Computed values

Q: What does DFT-PBEsol give for CrRh$_2$Te$_4$ in C2/m, #12 (biaxial ε$_∥$ = -3%, (100) plane)?
A: The longest Rh bond length in the first coordination shell is 2.877 Å and the (100) out-of-plane strain is 3.141 %.